{"formula": "Cu2CdGeTe3S", "sg": "Cm", "xc": "HSE06+D3", "volume of the unit cell [Å³]": 401.8, "number of formula units Z": 2}